[r2SCAN] Y₂Au₄Zn [C2/m, monoclinic]: L* = 78, CIELAB a* = -1, CIELAB b* (+ yellow, − blue) = 7, C* (CIELAB color) = 7